Mg<sub>2</sub>In<sub>2</sub>SeS<sub>4</sub> (space group P-3m1)
functional: r2SCAN+rVV10
phononic thermal conductivity κ<sub>ph</sub> parallel to the crystallographic a axis at 300 K from the BTE at the r2SCAN level: 9.03 W/m·K
component of the lattice thermal conductivity tensor along b at 300 K (DFT-r2SCAN, BTE): 9.03 W/m·K
r2SCAN BTE lattice thermal conductivity along c at 300 K: 1.59 W/m·K
MFP below which phonons contribute 50% of κ<sub>lat</sub> at 300 K (r²SCAN, BTE): 42.7 nm
average lattice thermal conductivity κ<sub>L</sub> at 300 K without isotope scattering (Boltzmann transport equation, r2SCAN): 6.62 W/m·K
τ<sub>4ph</sub>⁻¹/τ<sub>tot</sub>⁻¹ for heat-carrying modes (r2SCAN-BTE, T = 300 K): 10.3 %

IO<sub>3</sub> (space group P-1)
functional: r2SCAN+D4
phononic thermal conductivity κ<sub>ph</sub> parallel to the crystallographic a axis at 300 K from the BTE at the r2SCAN level: 1.88 W/m·K
component of the lattice thermal conductivity tensor along b at 300 K (DFT-r2SCAN, BTE): 4.93 W/m·K
r2SCAN BTE lattice thermal conductivity along c at 300 K: 3.68 W/m·K
τ<sub>4ph</sub>⁻¹/τ<sub>tot</sub>⁻¹ for heat-carrying modes (r2SCAN-BTE, T = 300 K): 5.2 %
MFP below which phonons contribute 50% of κ<sub>lat</sub> at 300 K (r²SCAN, BTE): 23.1 nm
average lattice thermal conductivity κ<sub>L</sub> at 300 K without isotope scattering (Boltzmann transport equation, r2SCAN): 3.36 W/m·K

GdInO<sub>3</sub> (space group P6<sub>3</sub>cm)
functional: r2SCAN meta-GGA
remark: without scattering by spins
phononic thermal conductivity κ<sub>ph</sub> parallel to the crystallographic a axis at 300 K from the BTE at the r2SCAN level: 11.59 W/m·K
component of the lattice thermal conductivity tensor along b at 300 K (DFT-r2SCAN, BTE): 11.59 W/m·K
r2SCAN BTE lattice thermal conductivity along c at 300 K: 13.14 W/m·K
average lattice thermal conductivity κ<sub>L</sub> at 300 K without isotope scattering (Boltzmann transport equation, r2SCAN): 12.30 W/m·K
κ<sub>L</sub> along the highest-κ direction at 300 K (r2SCAN, BTE): 13.14 W/m·K

LaGeH (space group Cmcm)
functional: r2SCAN meta-GGA
remark: without scattering by electrons; metallic, and in good metals electrons carry most of the heat; the lattice part leaves out scattering by electrons, so may be too high
phononic thermal conductivity κ<sub>ph</sub> parallel to the crystallographic a axis at 300 K from the BTE at the r2SCAN level: 11.83 W/m·K
component of the lattice thermal conductivity tensor along b at 300 K (DFT-r2SCAN, BTE): 6.97 W/m·K
r2SCAN BTE lattice thermal conductivity along c at 300 K: 15.85 W/m·K
average lattice thermal conductivity κ<sub>L</sub> at 300 K without isotope scattering (Boltzmann transport equation, r2SCAN): 12.29 W/m·K
κ<sub>L</sub> along the highest-κ direction at 300 K (r2SCAN, BTE): 15.85 W/m·K

BaSnGeSbAs (space group Pm)
functional: r2SCAN meta-GGA
remark: without scattering by electrons
phononic thermal conductivity κ<sub>ph</sub> parallel to the crystallographic a axis at 300 K from the BTE at the r2SCAN level: 0.66 W/m·K
component of the lattice thermal conductivity tensor along b at 300 K (DFT-r2SCAN, BTE): 0.67 W/m·K
r2SCAN BTE lattice thermal conductivity along c at 300 K: 0.61 W/m·K
average lattice thermal conductivity κ<sub>L</sub> at 300 K without isotope scattering (Boltzmann transport equation, r2SCAN): 0.65 W/m·K
κ<sub>L</sub> along the highest-κ direction at 300 K (r2SCAN, BTE): 0.67 W/m·K

chalcopyrite CuAlS2 (space group I-42d)
functional: r2SCAN meta-GGA
phononic thermal conductivity κ<sub>ph</sub> parallel to the crystallographic a axis at 300 K from the BTE at the r2SCAN level: 7.13 W/m·K
component of the lattice thermal conductivity tensor along b at 300 K (DFT-r2SCAN, BTE): 7.13 W/m·K
r2SCAN BTE lattice thermal conductivity along c at 300 K: 6.90 W/m·K
MFP below which phonons contribute 50% of κ<sub>lat</sub> at 300 K (r²SCAN, BTE): 318.9 nm
average lattice thermal conductivity κ<sub>L</sub> at 300 K without isotope scattering (Boltzmann transport equation, r2SCAN): 7.08 W/m·K
τ<sub>4ph</sub>⁻¹/τ<sub>tot</sub>⁻¹ for heat-carrying modes (r2SCAN-BTE, T = 300 K): 14.0 %

PbSb<sub>2</sub>O<sub>6</sub> (space group P-31m)
functional: r2SCAN meta-GGA
phononic thermal conductivity κ<sub>ph</sub> parallel to the crystallographic a axis at 300 K from the BTE at the r2SCAN level: 7.12 W/m·K
component of the lattice thermal conductivity tensor along b at 300 K (DFT-r2SCAN, BTE): 7.12 W/m·K
r2SCAN BTE lattice thermal conductivity along c at 300 K: 2.54 W/m·K
MFP below which phonons contribute 50% of κ<sub>lat</sub> at 300 K (r²SCAN, BTE): 10.7 nm
average lattice thermal conductivity κ<sub>L</sub> at 300 K without isotope scattering (Boltzmann transport equation, r2SCAN): 5.62 W/m·K
τ<sub>4ph</sub>⁻¹/τ<sub>tot</sub>⁻¹ for heat-carrying modes (r2SCAN-BTE, T = 300 K): 13.1 %

Mg<sub>5</sub>Te<sub>4</sub>S (space group I-4m2)
functional: r2SCAN+rVV10
phononic thermal conductivity κ<sub>ph</sub> parallel to the crystallographic a axis at 300 K from the BTE at the r2SCAN level: 8.63 W/m·K
component of the lattice thermal conductivity tensor along b at 300 K (DFT-r2SCAN, BTE): 8.63 W/m·K
r2SCAN BTE lattice thermal conductivity along c at 300 K: 5.59 W/m·K
MFP below which phonons contribute 50% of κ<sub>lat</sub> at 300 K (r²SCAN, BTE): 87.9 nm
average lattice thermal conductivity κ<sub>L</sub> at 300 K without isotope scattering (Boltzmann transport equation, r2SCAN): 7.90 W/m·K
τ<sub>4ph</sub>⁻¹/τ<sub>tot</sub>⁻¹ for heat-carrying modes (r2SCAN-BTE, T = 300 K): 16.0 %

CdInPS (space group R3m)
functional: r2SCAN+rVV10
phononic thermal conductivity κ<sub>ph</sub> parallel to the crystallographic a axis at 300 K from the BTE at the r2SCAN level: 18.17 W/m·K
component of the lattice thermal conductivity tensor along b at 300 K (DFT-r2SCAN, BTE): 18.17 W/m·K
r2SCAN BTE lattice thermal conductivity along c at 300 K: 16.51 W/m·K
MFP below which phonons contribute 50% of κ<sub>lat</sub> at 300 K (r²SCAN, BTE): 186.7 nm
average lattice thermal conductivity κ<sub>L</sub> at 300 K without isotope scattering (Boltzmann transport equation, r2SCAN): 18.20 W/m·K
τ<sub>4ph</sub>⁻¹/τ<sub>tot</sub>⁻¹ for heat-carrying modes (r2SCAN-BTE, T = 300 K): 25.2 %

BeSnSb<sub>2</sub> (space group I-42d)
functional: r2SCAN+rVV10
phononic thermal conductivity κ<sub>ph</sub> parallel to the crystallographic a axis at 300 K from the BTE at the r2SCAN level: 20.97 W/m·K
component of the lattice thermal conductivity tensor along b at 300 K (DFT-r2SCAN, BTE): 20.97 W/m·K
r2SCAN BTE lattice thermal conductivity along c at 300 K: 18.27 W/m·K
MFP below which phonons contribute 50% of κ<sub>lat</sub> at 300 K (r²SCAN, BTE): 650.9 nm
average lattice thermal conductivity κ<sub>L</sub> at 300 K without isotope scattering (Boltzmann transport equation, r2SCAN): 20.63 W/m·K
τ<sub>4ph</sub>⁻¹/τ<sub>tot</sub>⁻¹ for heat-carrying modes (r2SCAN-BTE, T = 300 K): 7.8 %